r2SCAN with HSE06 band edges predicts that a F_{O} center in La₄SiO₈ (space group Pnma) (site 8d at 0.0 0.51 0.26, in the growth that favours it most) has a defect formation energy at mid-gap of -0.75 eV.